Compound, Symmetry, Method, Remark, Result
Ca₆PdSi₂, #189, r²SCAN+rVV10, the magnetic order is undecided, total magnetic moment per formula unit 0.26 μB
Nd₁₁Ru₄In₉, #65, r2SCAN, 4f moments left out, total spin moment 0.00 μB per formula unit